First-principles data

CdSbBr (P21/m, No. 11); optB88-vdW; V/N: 32 Å^3/atom